Q: What does DFT-PBEsol give for ZrSi5C3Ge3 (P3m1)?
A: The volume of the conventional unit cell (Z = 1) is 195.3 Å³ and the volume per atom is 16.28 Å³.